| crystal | space group | method | result |
|---|---|---|---|
| NiAuTe2 | R-3m | r²SCAN+rVV10 | 5p orbital population per Te atom (occupied states) 4.3; barycentre of the filled part of the Te 5p band referenced to the Fermi energy -3.70 eV |
| Zr2AgC | R-3m | r2SCAN meta-GGA | 4d orbital population per Zr atom (occupied states) 2.9; barycentre of the filled part of the Zr 4d band referenced to the Fermi energy -2.40 eV; 4d orbital population per Ag atom (occupied states) 9.8; barycentre of the filled part of the Ag 4d band referenced to the Fermi energy -4.79 eV; 2p orbital population per C atom (occupied states) 3.3; barycentre of the filled part of the C 2p band referenced to the Fermi energy -3.24 eV |